DFT results

titanium(III) orthophosphate (TiPO<sub>4</sub>) (Pnma, No. 62)
functional: r2SCAN+U shifted to the HSE06 gap
long-wavelength refractive index: 1.78
optical dielectric constant: 3.18
refractive index at 589 nm: 1.82
static electronic birefringence: 0.088
refractive-index anisotropy at 589 nm: 0.095
Abbe's number: 22

CsNaFe2Br8 (P-1)
functional: r2SCAN+U+rVV10 shifted to the HSE06 gap
long-wavelength refractive index: 1.82
optical dielectric constant: 3.32
refractive index at 589 nm: 1.92
static electronic birefringence: 0.031
refractive-index anisotropy at 589 nm: 0.041
Abbe's number: 8.8

CaLa2Se4 (Cmcm)
functional: r2SCAN+rVV10 shifted to the HSE06 gap
long-wavelength refractive index: 2.49
optical dielectric constant: 6.18
refractive index at 589 nm: 2.71
static electronic birefringence: 0.050
refractive-index anisotropy at 589 nm: 0.091
direct optical absorption onset E<sub>onset</sub> at 1 μm⁻¹: 2.52 eV

ordered K<sub>2</sub>Cd<sub>0.5</sub>Zn<sub>0.5</sub>Ge (C2/m, No. 12)
functional: r2SCAN shifted to the HSE06 gap
long-wavelength refractive index: 3.10
optical dielectric constant: 9.64
refractive index at 589 nm: 4.59
static electronic birefringence: 0.654
refractive-index anisotropy at 589 nm: 1.326
direct optical absorption onset E<sub>onset</sub> at 1 μm⁻¹: 0.94 eV

Sr<sub>6</sub>Nb<sub>2</sub>O<sub>11</sub> (P1, No. 1)
functional: r2SCAN shifted to the HSE06 gap
long-wavelength refractive index: 1.93
optical dielectric constant: 3.72
refractive index at 589 nm: 1.97
static electronic birefringence: 0.019
refractive-index anisotropy at 589 nm: 0.020
Abbe's number: 34

Ag2GaBS4 (I-4)
functional: r2SCAN shifted to the HSE06 gap
long-wavelength refractive index: 2.51
optical dielectric constant: 6.31
refractive index at 589 nm: 2.65
static electronic birefringence: 0.068
refractive-index anisotropy at 589 nm: 0.071
Abbe's number: 13

Na<sub>2</sub>AgPbF<sub>8</sub> (Cmmm, No. 65)
functional: r2SCAN shifted to the HSE06 gap
long-wavelength refractive index: 1.54
optical dielectric constant: 2.38
refractive index at 589 nm: 1.58
static electronic birefringence: 0.165
refractive-index anisotropy at 589 nm: 0.218
Abbe's number: 13

CuRhSe<sub>2</sub> (R-3m, No. 166)
functional: r2SCAN shifted to the HSE06 gap
long-wavelength refractive index: 3.37
optical dielectric constant: 11.3
refractive index at 589 nm: 4.43
static electronic birefringence: 0.056
refractive-index anisotropy at 589 nm: 0.092
direct optical absorption onset E<sub>onset</sub> at 1 μm⁻¹: 1.86 eV

BaSnS<sub>2</sub> (Pmn2<sub>1</sub>, No. 31)
functional: r2SCAN+rVV10 shifted to the HSE06 gap
long-wavelength refractive index: 2.81
optical dielectric constant: 7.89
refractive index at 589 nm: 3.11
static electronic birefringence: 0.114
refractive-index anisotropy at 589 nm: 0.751
direct optical absorption onset E<sub>onset</sub> at 1 μm⁻¹: 1.39 eV

PbBi<sub>2</sub>NiO<sub>6</sub> (R3, No. 146)
functional: r2SCAN+U shifted to the HSE06 gap
long-wavelength refractive index: 2.42
optical dielectric constant: 5.84
refractive index at 589 nm: 2.56
static electronic birefringence: 0.067
refractive-index anisotropy at 589 nm: 0.089
Abbe's number: 12

LiAg<sub>2</sub>NbSe<sub>4</sub> (P-42m, No. 111)
functional: r2SCAN+rVV10 shifted to the HSE06 gap
long-wavelength refractive index: 2.37
optical dielectric constant: 5.62
refractive index at 589 nm: 2.60
static electronic birefringence: 0.071
refractive-index anisotropy at 589 nm: 0.056
direct optical absorption onset E<sub>onset</sub> at 1 μm⁻¹: 2.52 eV

CaAg2SnSe4 (I222)
functional: r2SCAN+rVV10 shifted to the HSE06 gap
long-wavelength refractive index: 2.72
optical dielectric constant: 7.38
refractive index at 589 nm: 3.17
static electronic birefringence: 0.246
refractive-index anisotropy at 589 nm: 0.665
direct optical absorption onset E<sub>onset</sub> at 1 μm⁻¹: 1.94 eV

InMoO4 (Cmmm)
functional: r2SCAN+U shifted to the HSE06 gap
long-wavelength refractive index: 2.37
optical dielectric constant: 5.60
refractive index at 589 nm: 2.61
static electronic birefringence: 0.390
refractive-index anisotropy at 589 nm: 0.584
direct optical absorption onset E<sub>onset</sub> at 1 μm⁻¹: 2.13 eV

CeCoO<sub>3</sub> (Cmcm, No. 63)
functional: r2SCAN+U shifted to the HSE06 gap
long-wavelength refractive index: 2.53
optical dielectric constant: 6.40
refractive index at 589 nm: 2.89
static electronic birefringence: 0.146
refractive-index anisotropy at 589 nm: 0.191
direct optical absorption onset E<sub>onset</sub> at 1 μm⁻¹: 2.23 eV

C7H8O2S2 (P21/c)
functional: r2SCAN+rVV10 shifted to the HSE06 gap
long-wavelength refractive index: 1.85
optical dielectric constant: 3.43
refractive index at 589 nm: 1.91
static electronic birefringence: 0.131
refractive-index anisotropy at 589 nm: 0.172
Abbe's number: 20

Ag2HgOCl2 (Cmc21)
functional: r2SCAN shifted to the HSE06 gap
long-wavelength refractive index: 2.04
optical dielectric constant: 4.17
refractive index at 589 nm: 2.15
static electronic birefringence: 0.147
refractive-index anisotropy at 589 nm: 0.173
direct optical absorption onset E<sub>onset</sub> at 1 μm⁻¹: 2.51 eV